crystal  symmetry  functional  remark  result
MgCdHg4S2Se4  #1  MACE-MPA-0 (machine-learned potential)  without LO-TO splitting  highest-frequency Γ mode without LO–TO splitting 287 cm-1
Fe2Sn3Pb  #42  DFT (PBEsol)  -  magnetization M 0.5 Bohr magnetons per atom
Tl2AgCuI4  #121  r2SCAN+rVV10 shifted to the HSE06 gap  -  n_∞ 2.51; ε_inf 6.32; RI at 589 nm 2.76; static electronic birefringence 0.065; Δn(589 nm) 0.065; photon energy hν at the 1 per micron onset of direct absorption 2.15 eV
VFe6Si  #123  r2SCAN meta-GGA  -  CIELAB lightness L* 81; CIELAB a* (+ red, − green) -1; yellowness (b*) 1; CIE 1976 a,b chroma 1
Rh2Pd13  P-1  SevenNet-l3i5 (machine-learned potential)  -  bulk elastic modulus 174 GPa
K4U3MoO12  #139  r2SCAN+U  -  Mo atomic magnetic moment μ(Mo) 1.78 μ_B
TiAuB  P-3m1  DFT (PBEsol)  -  formation energy per atom -0.7 eV per atom
Li2Mg2IrAuIn2  #115  r2SCAN meta-GGA  -  Ir 5d orbital occupancy per atom 8.4; occupied Ir 5d band centre relative to E_F -2.28 eV; Au 5d orbital occupancy per atom 9.7; occupied Au 5d band centre relative to E_F -5.21 eV; In 5s orbital occupancy per atom 1.4; occupied In 5s band centre relative to E_F -6.19 eV